Calculated properties

Formula  Symmetry  Method  Result
Sn3S2Se4  Cm  SevenNet-0+D3(BJ) (machine-learned potential)  conventional cell volume (18 atoms) 430.4 Å³
hexagonal SiC (silicon carbide)  No. 187  PET-MAD-S 1.6 (machine-learned potential)  unit cell volume (2 atoms) 17.31 Å³
CoAu2Zn8  Immm  r2SCAN  unit cell volume (Z = 2) 321.4 Å³
monoclinic Cr3PoTe3  No. 8  r2SCAN  volume of the conventional unit cell 358.4 Å³; number of atoms in the cell 14
rhombohedral Li2Ta2Mo3Si2N10  No. 160  PBEsol  conventional cell volume (hexagonal axes, 57 atoms) 578.0 Å³; volume per atom 10.14 Å³
TiMoCo2Si2  Pmn21  SevenNet-0 (machine-learned potential)  cell volume V (12 atoms) 154.2 Å³; volume per atom 12.85 Å³
monoclinic TlBiCdTe3  No. 11  r2SCAN+rVV10  unit cell volume (Z = 2) 413.4 Å³
hexagonal Hf6Ta3Sn4C6  No. 194  r2SCAN  volume of the conventional unit cell (Z = 2) 595.5 Å³